{"compound": "Sc2Ir6B", "space_group": "Fm-3m, cubic", "system": "titanium substituting for scandium, 1 in 8", "method": "N12", "substitution energy [eV]": 0.02}
{"compound": "Na2TlSbI6", "space_group": "R3, rhombohedral", "system": "magnesium substituting for sodium (site 1 of 2), 1 in 8", "method": "SevenNet-0 (machine-learned potential)", "substitution energy [eV]": 0.09}
{"compound": "rock-salt CdS", "space_group": "Fm-3m", "system": "Se substituting for Cd, 1 in 27", "method": "HSE06", "remark": "doubtful: it includes the strain energy of another functional's geometry", "substitution energy [eV]": 2.53}
{"compound": "B5N2P2As", "space_group": "I-4m2", "system": "Si substituting for B (next to 2 N), 1 in 25", "method": "GGA-PBEsol", "substitution energy [eV]": 1.22}
{"compound": "ScNb2Al", "space_group": "P4/mmm, tetragonal", "system": "magnesium substituting for scandium, 1 in 8", "method": "BEEF-vdW", "remark": "doubtful: it includes the strain energy of another functional's geometry", "substitution energy [eV]": 0.67}
{"compound": "NiZrP2", "space_group": "P4/nmm, tetragonal", "system": "antimony substituting for phosphorus (8-fold site), 1 in 16", "method": "GGA-PBEsol", "substitution energy [eV]": 1.59}
{"compound": "MgCoNi2N", "space_group": "P2/m, monoclinic", "system": "carbon substituting for nitrogen, 1 in 6", "method": "r²SCAN", "substitution energy [eV]": 0.41}
{"compound": "L12 VCo3", "system": "molybdenum substituting for vanadium, 1 in 8", "method": "r²SCAN+SOC", "substitution energy [eV]": 0.80}
{"compound": "CsCl-type PdIn", "system": "molybdenum substituting for indium, 1 in 16", "method": "r²SCAN", "substitution energy [eV]": 2.23}
{"compound": "HfCu4Al", "space_group": "F-43m", "system": "Ag substituting for Cu, 1 in 16", "method": "SCAN", "remark": "doubtful: it includes the strain energy of another functional's geometry", "substitution energy [eV]": 0.85}
{"compound": "Cu2Al3", "space_group": "P-3m1, trigonal", "system": "tin substituting for copper, 1 in 12", "method": "SCAN", "remark": "doubtful: it includes the strain energy of another functional's geometry", "substitution energy [eV]": 3.13}
{"compound": "CoIrSi4", "space_group": "P4/mmm, tetragonal", "system": "platinum substituting for iridium, 1 in 4", "method": "SevenNet-0 (machine-learned potential)", "substitution energy [eV]": 0.00}
{"compound": "VRh", "space_group": "P4/mmm, tetragonal", "system": "nickel substituting for rhodium, 1 in 16", "method": "PET-OMat-S (machine-learned potential)", "substitution energy [eV]": 0.39}
{"compound": "YRh2NiB", "space_group": "P2/m, monoclinic", "system": "silver substituting for nickel, 1 in 6", "method": "HSE06", "substitution energy [eV]": 1.47}
{"compound": "CaMg8", "space_group": "I4/mmm, tetragonal", "system": "cadmium substituting for magnesium (next to 1 Ca and 11 Mg), 1 in 24", "method": "optB86b-vdW", "remark": "doubtful: it includes the strain energy of another functional's geometry", "substitution energy [eV]": -0.31}
{"compound": "La5Ru2Ga", "space_group": "Fmmm", "system": "Ca substituting for La (site 1 of 3), 1 in 20", "method": "GGA-PBEsol", "substitution energy [eV]": 0.37}
{"compound": "Y5AgZn2", "space_group": "Fmmm, orthorhombic", "system": "aluminum substituting for zinc, 1 in 8", "method": "LDA", "remark": "doubtful: it includes the strain energy of another functional's geometry", "substitution energy [eV]": -0.15}
{"compound": "ordered Ga0.8Al0.2P0.4Sb0.6", "space_group": "Cm, monoclinic", "system": "selenium substituting for phosphorus (next to 1 Al and 3 Ga), 1 in 6", "method": "r²SCAN+D3(BJ)", "substitution energy [eV]": 0.13}
{"compound": "triclinic CaGe2O5", "system": "tungsten substituting for calcium, 1 in 4", "method": "LDA", "remark": "doubtful: it includes the strain energy of another functional's geometry", "substitution energy [eV]": 8.75}
{"compound": "BaTiBi3", "space_group": "P63/mmc, hexagonal", "system": "calcium substituting for barium, 1 in 6", "method": "SevenNet-l3i5 (machine-learned potential)", "substitution energy [eV]": 0.84}
{"compound": "Au3Cu13", "space_group": "Amm2, orthorhombic", "system": "platinum substituting for gold (next to 2 Au and 10 Cu), 1 in 6", "method": "BEEF-vdW", "remark": "doubtful: it includes the strain energy of another functional's geometry", "substitution energy [eV]": -0.47}
{"compound": "Ti3TaAl2C2", "space_group": "P3m1, trigonal", "system": "niobium substituting for titanium (site 2 of 3), 1 in 12", "method": "PET-MAD-S 1.6 (machine-learned potential)", "substitution energy [eV]": 0.23}
{"compound": "tetragonal scheelite BiVO4", "space_group": "I41/a, tetragonal", "system": "phosphorus substituting for bismuth, 1 in 4", "method": "optB88-vdW", "remark": "doubtful: it includes the strain energy of another functional's geometry", "substitution energy [eV]": 1.58}
{"compound": "Nb2AlC MAX phase", "space_group": "P63/mmc", "system": "F substituting for C, 1 in 8", "method": "GGA-PBEsol", "substitution energy [eV]": 0.84}
{"compound": "permingeatite (Cu3SbSe4)", "system": "titanium substituting for antimony, 1 in 4", "method": "r²SCAN", "substitution energy [eV]": -2.73}
{"compound": "EuPt2Si2", "space_group": "C2/m, monoclinic", "system": "arsenic substituting for silicon, 1 in 12", "method": "HSE06", "substitution energy [eV]": 0.17}
{"compound": "ScInS3", "space_group": "Cc, monoclinic", "system": "chlorine substituting for sulfur (next to 2 In and 1 Sc), 1 in 18", "method": "rVV10", "substitution energy [eV]": 0.15}
{"compound": "Ti2GaC MAX phase", "space_group": "P63/mmc, hexagonal", "system": "hafnium substituting for titanium, 1 in 16", "method": "r²SCAN+SOC", "substitution energy [eV]": 0.20}
{"compound": "rock salt ScS", "space_group": "Fm-3m, cubic", "system": "cobalt substituting for scandium, 1 in 16", "method": "r²SCAN", "remark": "doubtful: two programs disagree under PBEsol", "substitution energy [eV]": 2.42}
{"compound": "RuPdP", "space_group": "F-43m, cubic", "system": "gold substituting for palladium, 1 in 8", "method": "LAK", "remark": "doubtful: it includes the strain energy of another functional's geometry", "substitution energy [eV]": 1.42}
{"compound": "In7AsSb6", "space_group": "I-4m2", "system": "Sn substituting for In (site 2 of 4), 1 in 14", "method": "LDA", "remark": "doubtful: it includes the strain energy of another functional's geometry", "substitution energy [eV]": 0.79}
{"compound": "Ti2MoBi", "space_group": "P4/mmm, tetragonal", "system": "tantalum substituting for titanium, 1 in 16", "method": "optB88-vdW", "remark": "doubtful: it includes the strain energy of another functional's geometry", "substitution energy [eV]": 0.79}